At the r2SCAN+rVV10 level, RbBaSbSe₄ (P2₁/m, No. 11) shows a theoretical smallest direct band-gap energy E_g,dir of 1.45 eV and a theoretical E_gap with SO coupling of 1.43 eV.
According to HSE06 + SOC, electrons in C7H7MgNO6 (C2/c) has a Seebeck coefficient S at T = 900 K and doping concentration 1e+18 cm⁻³ of -788 μV K⁻¹, a Seebeck coefficient S at T = 900 K and doping concentration 1e+19 cm⁻³ of -589 μV K⁻¹, a Seebeck coefficient S at T = 900 K and doping concentration 1e+20 cm⁻³ of -391 μV K⁻¹ and a Seebeck coefficient S at T = 900 K and doping concentration 1e+21 cm⁻³ of -193 μV K⁻¹.
At the HSE06 hybrid DFT level, Co3Ni2Si5 (P4/mmm) shows a theoretical bandgap of 0.00 eV.
At the r2SCAN meta-GGA level, Cr₂NiIr (P4/mmm, No. 123) shows a magnitude of the Ni quadrupole coupling constant of 0.960 MHz and a highest pure quadrupole resonance frequency of nickel of 0.480 MHz.
At the r2SCAN + SOC level, electron carriers in cubic cesium tin tribromide (remark: The undoped crystal's own electrons and holes change the coefficient by 10 μV/K or more up to 10¹⁸ per cm³ at 600 K and up to 10¹⁹ at 900 K, and the second set's often at heavier doping and lower temperature too. Those values, of which some even have their sign reversed, hang on the gap, and on giving electrons and holes the same relaxation time. r2SCAN usually makes a gap too narrow. HSE06 gives these bands a gap of 0.34 eV) shows a (S²σ/τ)_max at T = 300 K subject to abs(S) ≥ 100 μV/K of 1.6 ×10¹⁰ W/(m K² s) and a (S²σ/τ)_max at T = 600 K subject to abs(S) ≥ 100 μV/K of 11 ×10¹⁰ W/(m K² s).
At the r2SCAN meta-GGA level, MnFeCoSn (Pmmm, No. 47) (remark: doubtful) shows a wavenumber of the lowest-lying optical phonon at the Brillouin zone centre (negative if imaginary) of 126.4 cm^-1.
At the r2SCAN meta-GGA level, Zr8Co2Ni (C2/m) shows a ρλ product along the least favorable axis of 33.6 ×10⁻¹⁶ Ω m².
At the HISS+SOC level, PtIn₄ (Pm3̄m, No. 221) (lattice fixed to that of CoIn₄) shows an electronic density of states near the Fermi level (within about 0.2 eV) of 0.379 states/eV per atom.
At the r2SCAN meta-GGA level, the (110) surface plane of Cu₂InO₄ (I4₁/a, No. 88) (outermost layer O, subsurface 2 Cu, from the bulk band edges) shows a surface electron affinity (EA) of 5.78 eV.
At the r2SCAN+U level, LuFe₂O₄ (Pm, No. 6) shows a normalized volume derivative of the magnetic moment, (V/M)(dM/dV) of 0.01 and a bulk modulus of 160 GPa. In the lab, LuFe2O4 (Pm) shows a bulk modulus of 170 GPa (M2 monoclinic Pm high-pressure form, powder, 298 K, high-pressure phase, extrapolated to zero pressure, synchrotron XRD).
At the r2SCAN meta-GGA level, Mg₄HfN₄ (Cmcm, No. 63) shows a conduction-band density of states effective mass of 0.31 m₀, a density of states effective mass of holes m_dh of 4.50 m₀, a minimum CB to CB+1 separation ΔE_min around the CBM of 1.67 eV, a minimum directional electron effective mass of 0.26 m₀, an effective electron mass m_n* in the direction of largest mass of 0.34 m₀ and a magnitude of the exchange splitting of the conduction band edge of 0.00 eV.
According to r2SCAN meta-GGA, LaV₃O₉ (P2₁/m, No. 11) has a phonon free energy F_ph(50 K) of 74 meV per atom, a phonon free energy F_ph(100 K) of 73 meV per atom, a phonon free energy F_ph(200 K) of 63 meV per atom, a phonon free energy F_ph(298 K) of 46 meV per atom, a phonon free energy F_ph(600 K) of -40 meV per atom and a phonon free energy F_ph(1000 K) of -209 meV per atom.
At the r2SCAN meta-GGA level, TaHf₅O₁₂ (C2/m, No. 12) (remark: doubtful) shows a heat of formation of -3.68 eV atom⁻¹.
At the r2SCAN+U level, Cu₃MgMn₄O₁₂ (Im3̄, No. 204) shows an energy above the convex hull of 63 meV per atom and a mass density of 5.66 g/cm³.
According to r2SCAN+rVV10, Ba₃S₄I₂ (C2/c, No. 15) has an energy offset between the first and second valence bands of 0.10 eV.
At the r2SCAN+rVV10 level, Sr₂CaTe₃ (Immm, No. 71) (for T = 600 K) shows a median free path of the heat carriers of 15 nm, a median group velocity v_g of the heat carriers of 1.9 km/s and a thermal-conductivity-weighted median phonon lifetime of 7.4 ps.